Compound & Symmetry & Functional & Result \\
\hline
InGa2N3 & P63mc & PET-MAD-S 1.6 (machine-learned potential) & cell volume V (Z = 2) 152.8 Å³ \\
Be2GeTe4 & I-42m & r2SCAN+rVV10 & unit cell volume 371.7 Å³; number of formula units Z 2 \\
Ba2Ti2S5O & I4/mmm & r2SCAN & unit cell volume 414.9 Å³; number of formula units Z 2 \\
CuPN2 & I-42d & r2SCAN & unit cell volume (Z = 4) 153.1 Å³ \\
Hf3VP4 & P3m1 & WC & unit cell volume 132.8 Å³; number of atoms in the cell 8 \\
KRbSn2O3 & R-3m & PBEsol & cell volume (hexagonal axes) 459.8 Å³; number of atoms in the cell 21 \\
LiLa2HO3 & Immm & r2SCAN & cell volume (14 atoms) 173.7 Å³; volume per atom 12.41 Å³ \\
Co2AgCu3 & Pm & EAM (force field) & volume of the conventional unit cell 76.40 Å³; number of formula units Z 1 \\
wurtzite InSb & P63mc & PBEsol & volume of the unit cell (Z = 2) 138.7 Å³ \\
Li4Ni3Sn5O16 & P1 & HSE06 & volume of the conventional unit cell (Z = 1) 303.2 Å³; volume per atom 10.83 Å³ \\
ZrNbFe2AsP & Pmn21 & PET-OMat-S (machine-learned potential) & cell volume V 168.4 Å³; number of atoms in the cell 12; volume per atom 14.03 Å³ \\
Ta2Ti2Mo5 & Fmm2 & PET-OMat-S (machine-learned potential) & cell volume V (36 atoms) 589.2 Å³ \\
Zr2CoAuIn & Cmmm & PBEsol & cell volume 364.1 Å³; number of formula units Z 4 \\
AuPd2Ge & Fm-3m & PBE & unit cell volume 259.7 Å³; number of atoms in the cell 16; volume per atom 16.23 Å³ \\
SrAgAs & P63/mmc & PBEsol & cell volume 144.8 Å³; number of atoms in the cell 6 \\
SrHf5 & P2/m & PET-OMat-S (machine-learned potential) & volume of the conventional unit cell (6 atoms) 151.4 Å³ \\
Cd5S3SeTe & Imm2 & PET-MAD-S 1.6 (machine-learned potential) & unit cell volume 556.4 Å³; number of formula units Z 2; volume per atom 27.82 Å³ \\
Mg2AlNbO6 & R3 & PBE & cell volume V (hexagonal axes) 314.7 Å³; number of formula units Z 3; volume per atom 10.49 Å³ \\
ZrPtSSe3 & P3m1 & HSE06+D3(BJ) & volume of the unit cell 128.0 Å³; number of formula units Z 1; volume per atom 21.33 Å³ \\
LaScPd2In2 & P-3m1 & r2SCAN & unit cell volume 134.5 Å³; number of atoms in the cell 6 \\
Na2Cu2IrO6 & C2/m & r2SCAN & volume of the unit cell 250.4 Å³; number of atoms in the cell 22; volume per atom 11.38 Å³ \\
RbAsH2 & C2 & r2SCAN+rVV10 & unit cell volume 183.2 Å³; number of formula units Z 2 \\
TiNbO4 & Pnc2 & r2SCAN+U & volume of the conventional unit cell (Z = 2) 135.6 Å³; volume per atom 11.30 Å³ \\
Th2OsSi2 & C2/m & r2SCAN+rVV10 & conventional cell volume (Z = 4) 440.2 Å³ \\
In2Al2P3Sb & R3m & MACE-MPA-0 (machine-learned potential) & unit cell volume (hexagonal axes) 609.2 Å³; number of formula units Z 3 \\
In3PAs2 & Imm2 & PBEsol & unit cell volume 327.0 Å³; number of atoms in the cell 12 \\
BaMgPd & P4/nmm & r2SCAN & unit cell volume (Z = 2) 171.1 Å³ \\
SnC & P63mc & PET-OMat-S (machine-learned potential) & unit-cell volume 262.4 Å³; number of formula units Z 8; volume per atom 16.40 Å³ \\
Ba2TeSe & P4/mmm & AM05 & unit cell volume 137.0 Å³; number of formula units Z 1; volume per atom 34.24 Å³ \\
orthoferrite YbFeO3 & Pnma & r2SCAN+U & cell volume V (20 atoms) 220.8 Å³; volume per atom 11.04 Å³ \\
In3NAs2 & P3m1 & PET-OMat-S (machine-learned potential) & cell volume V (12 atoms) 297.2 Å³ \\
SbGa3Se4Te2 & Cm & PBEsol & cell volume 565.1 Å³; number of formula units Z 2 \\